DFT results

GaAs with 10^18 zinc dopant atoms per cubic centimetre, synthesized at 400 °C with the anion share set to 0.5 was studied in VASP (PBEsol), where its log10 of the hole concentration in cm⁻³ equals 17.95, its log₁₀(solubility/cm⁻³) equals 20.11 and its chemical potential excess over saturation equals -0.572 eV.

CN<sub>2</sub>Pb<sub>2</sub>S (space group R-3m, #166) was studied in r²SCAN+rVV10, where its density equals 6.66 g/cm³, its energy relative to the most stable decomposition products equals 69 meV per atom and its E<sub>coh</sub> equals 4.60 eV per atom.

Mg6Al6As8S15 (space group P2/m) (gap: HSE06, wavelength: 589, thickness: 500) was studied in r²SCAN+rVV10 with independent particles and HSE06's gap, where absorption reaches 1 per μm, where its photon energy at which the absorption coefficient reaches 1 μm⁻¹ equals 1.50 eV.

C<sub>4</sub>CuN<sub>3</sub> (space group Ima2, #46) was studied in r²SCAN+D4, where its density equals 2.34 g/cm³ and its energy relative to the most stable decomposition products equals 442 meV per atom.

CoLi<sub>2</sub>N (space group P6/mmm, #191) was studied in r2SCAN, where its highest magnetic moment on any atom equals 1.44 μ_B, its net magnetization equals 0.00 T, its absolute value of the spin polarization at E<sub>F</sub> equals 0.0 % and its magnetic energy difference ΔE = E<sub>other</sub> − E<sub>FM</sub> (lowest-energy other order) equals -394 meV per magnetic atom.

BeN<sub>4</sub>Na<sub>2</sub> (space group P2<sub>1</sub>/c, #14) was studied in r2SCAN, where its heat of formation equals -0.32 eV per atom.

Hg<sub>2</sub>Pb<sub>5</sub>Pd<sub>4</sub>Se<sub>5</sub> (space group P4/mmm, #123) was studied in r2SCAN, where its net magnetization equals 0.00 Bohr magnetons per atom.

KNdS<sub>4</sub>Si (space group P2<sub>1</sub>, #4) was studied in G0W0 with the Bethe-Salpeter equation (from r²SCAN) (remark: estimated for the indirect exciton, with the direct one at 4.00 eV; 4f levels left out), where its calculated G0W0+BSE optical gap equals 3.93 eV.

c-BP (-4.5% biaxial strain in the (111) plane) was studied in PBE+D3(BJ), where its directional harmonic mean hole mass ⟨1/m<sub>h</sub>*⟩⁻¹ equals 0.289 m_e, its elastic strain energy equals 72.97 meV per atom and its average in-plane stress (tensile positive) equals -24.17 GPa.

MnCrO4 (space group Cmmm) was studied in r²SCAN+rVV10, where its net magnetization equals 0.00 Bohr magnetons per atom. Measurements on Mn0.5Cr0.5O2 (alloy, orthorhombically distorted rutile, CaCl2 type, Pnnm) find a saturation moment per atom of 0.107 μB.

Within r²SCAN+rVV10, MgTlPS4 (space group I222, orthorhombic) is found to have a density of 3.60 g/cm³, an energy relative to the most stable decomposition products of 36 meV per atom and an E<sub>coh</sub> of 3.62 eV per atom.

Within PBEsol, HfSiC2 (space group P3m1) (-1.6% biaxial strain in the (0001) plane) is found to have a lattice strain Δd/d<sub>0</sub> of the (0001) planes of 1.695 %.

LaCuOS (space group P4/nmm) was studied in r2SCAN, where its heat of formation equals -2.27 eV per atom.

Within PBE, the (110) surface plane of B2 CaPd is found to have a surface energy of 0.70 J/m2.

Within PBE, NiZrF6 (space group Fm-3m) is found to have an average volume per atom of 16.4 Å³/atom.

ordered KI<sub>0.8</sub>Br<sub>0.2</sub> (space group Immm, #71) was studied in r²SCAN+rVV10, where its density equals 3.14 g/cm³, its energy relative to the most stable decomposition products equals 6 meV per atom and its E<sub>coh</sub> equals 2.94 eV per atom.

zinc-blende InP (space group F-43m, #216) (+2% biaxial strain in the (111) plane) was studied in LDA (remark: doubtful: the gap is so narrow that the bands may be inverted), where its electron effective mass equals 0.03 m_e. When unstrained InP (F-43m) is measured, the electron mass is 0.077 m_e (at Γ).

Within r²SCAN+rVV10, AuInO2 (space group P63/mmc) is found to have a shear modulus of 35 GPa and a Young's modulus of 96 GPa.

Within PBEsol, AlP<sub>4</sub>Sb<sub>3</sub> (space group P-4m2, #115) is found to have a lowest zone-center optical phonon frequency (negative if imaginary) of -47.79 cm-1.

Within r²SCAN+rVV10, Cl<sub>4</sub>Cs<sub>5</sub>Te (space group I4/m, #87) is found to have a density of 4.24 g/cm³, an energy relative to the most stable decomposition products of 45 meV per atom and an E<sub>coh</sub> of 3.21 eV per atom.

Within r2SCAN, Bi<sub>2</sub>IInS<sub>4</sub> (space group C2/m, #12) is found to have an electronic part of the relative permittivity (ε<sub>el</sub>) of 9.08.

Within r2SCAN, AlAuO<sub>2</sub> (space group R-3m, #166) is found to have an electron effective mass for density of states calculations of 0.73 m_e, an electron effective mass in the lightest direction of 0.29 m_e, a maximum directional electron effective mass of 1.23 m_e, a splitting between the lowest and next conduction bands at the conduction band minimum of 4.37 eV, a hole DOS mass of 2.77 m_e and a m<sub>h</sub>* along the lightest direction of 0.42 m_e.

Within PBEsol+DMFT at 1200 K with a fixed double counting, paramagnetic, Co<sub>3</sub>Ni (space group P6<sub>3</sub>/mmc, #194) (double counting: fixed, kelvin: 1200) is found to have a DMFT gap in the paramagnetic phase of 0.0 eV, a ratio of the DMFT effective mass to the band mass of 2.0, a γ per formula unit (DMFT) of 76.6 mJ/(mol K²), a max. long-lived local moment m<sub>z</sub> (DMFT, PM phase) of 1.0 μ_B and a largest equal-time local moment along one axis in DMFT of 1.64 μ_B.

Au<sub>2</sub>CdSiTe<sub>4</sub> (space group I-4, #82) was studied in r²SCAN+rVV10, where its calculated bandgap equals 0.12 eV.